{"compound": "ordered Sc2S0.5Se0.5Te2", "space_group": "Cm", "method": "r²SCAN+D3(BJ)", "enthalpy of formation [eV/atom]": -1.60}
{"compound": "CsTlHgS2", "space_group": "P2/c", "method": "r²SCAN+rVV10", "enthalpy of formation [eV/atom]": -0.67}
{"compound": "LaPtSbO6", "space_group": "P312", "method": "r²SCAN+D3(BJ)-ATM", "remark": "doubtful: it includes the strain energy of another functional's geometry", "enthalpy of formation [eV/atom]": -1.99}
{"compound": "La2S3", "space_group": "R-3c", "method": "r²SCAN+rVV10", "enthalpy of formation [eV/atom]": -2.44, "experiment": "La2S3 (phase not stated): formation enthalpy -289 kcal/mol (298 K)"}
{"compound": "Cl3 Cu1 I1 Mn1", "space_group": "P1", "method": "LDA", "remark": "doubtful: it includes the strain energy of another functional's geometry", "enthalpy of formation [eV/atom]": -0.71}
{"compound": "AgGaSe2 (silver gallium diselenide)", "space_group": "Ibam", "method": "LDA", "remark": "doubtful: it includes the strain energy of another functional's geometry", "enthalpy of formation [eV/atom]": -0.25, "experiment": "AgGaSe2 (I-42d): formation enthalpy -239.4 kJ/mol (298 K, EMF)"}
{"compound": "Au2Cu4Sn3", "space_group": "C2/m", "method": "OFR2", "remark": "doubtful: it includes the strain energy of another functional's geometry", "enthalpy of formation [eV/atom]": 0.00}
{"compound": "N6 Sc3 Ti2 Zr1", "space_group": "C2/m", "method": "r²SCAN", "enthalpy of formation [eV/atom]": -2.06}
{"compound": "Al3 La2 Zn1", "space_group": "R-3m", "method": "r²SCAN", "enthalpy of formation [eV/atom]": -0.51}
{"compound": "Sn1 Ti2", "space_group": "Cmmm", "method": "SevenNet-0 (machine-learned potential)", "enthalpy of formation [eV/atom]": -0.38}
{"compound": "Ca1 K2 Se4 Zr1", "space_group": "P2/m", "method": "r²SCAN+rVV10", "enthalpy of formation [eV/atom]": -1.77}
{"compound": "Be4 Hg1 S1 Se4", "space_group": "R3m", "method": "HSE06", "enthalpy of formation [eV/atom]": -0.75}
{"compound": "O3 Sr1 Zn2", "space_group": "Immm", "method": "r²SCAN", "enthalpy of formation [eV/atom]": -2.06}
{"compound": "LaCoGa5", "space_group": "P4/mmm", "method": "GAM", "enthalpy of formation [eV/atom]": -0.43}
{"compound": "CaZrSe3", "space_group": "P21/m", "method": "r²SCAN", "enthalpy of formation [eV/atom]": -1.82}
{"compound": "NaCl-type mercuric selenide", "system": "NaCl-type starting structure", "method": "RPA@r²SCAN", "enthalpy of formation [eV/atom]": -0.08, "experiment": "HgSe (sphalerite, F-43m): formation enthalpy -59.413 kJ/mol (298 K)"}
{"compound": "Ba1 In3 Ni1", "space_group": "I4mm", "method": "r²SCAN", "enthalpy of formation [eV/atom]": -0.39}
{"compound": "C2 La3 Si2", "space_group": "I4/mmm", "method": "HSE06", "enthalpy of formation [eV/atom]": -0.37}
{"compound": "Pb2O3 (dilead trioxide)", "space_group": "P2_1/c", "method": "r²SCAN+rVV10, corrected for spin-orbit coupling", "enthalpy of formation [eV/atom]": -1.05, "experiment": "formation enthalpy -491.7 kJ/mol (298 K)"}
{"compound": "ordered Sr1.5Ca1.5Zn", "space_group": "P2/m", "method": "r²SCAN", "enthalpy of formation [eV/atom]": -0.09}
{"compound": "NiCO3 (nickel(II) carbonate)", "space_group": "Pnma", "method": "r²SCAN+U", "enthalpy of formation [eV/atom]": -1.45, "experiment": "NiCO3 (R-3c): formation enthalpy -689.1 kJ/mol (single crystal, 298 K)"}
{"compound": "K2 O14 Se2 U3", "space_group": "P-1", "method": "r²SCAN", "enthalpy of formation [eV/atom]": -2.51}
{"compound": "Pt1 Se4 Y2", "space_group": "P4_2/n", "method": "r²SCAN+rVV10", "enthalpy of formation [eV/atom]": -1.61}
{"compound": "InMnP", "space_group": "P4/nmm", "method": "r²SCAN", "enthalpy of formation [eV/atom]": 0.00}
{"compound": "Al3 Co2 Ru1", "space_group": "P4/mmm", "method": "r²SCAN", "enthalpy of formation [eV/atom]": -0.59}
{"compound": "Cr3 Dy1 Mg2 S8", "space_group": "R-3m", "method": "r²SCAN", "enthalpy of formation [eV/atom]": -1.43}
{"compound": "spinel mercury chromite", "method": "r²SCAN+U", "enthalpy of formation [eV/atom]": -1.82}
{"compound": "Co1 O4 Zn3", "space_group": "P3m1", "method": "HSE06", "enthalpy of formation [eV/atom]": -1.53}
{"compound": "Bi2 N1", "space_group": "I4_1/amd", "method": "PBEsol", "enthalpy of formation [eV/atom]": 0.56}
{"compound": "Ag1 Cd1 Te4", "space_group": "P2_1/c", "method": "r²SCAN", "enthalpy of formation [eV/atom]": -0.17}
{"compound": "Cd1 Fe1 O6 Te1", "space_group": "P4_2nm", "method": "r²SCAN+U", "enthalpy of formation [eV/atom]": -1.22}
{"compound": "Ag2 F8 Sr1", "space_group": "I422", "method": "r²SCAN", "enthalpy of formation [eV/atom]": -2.05}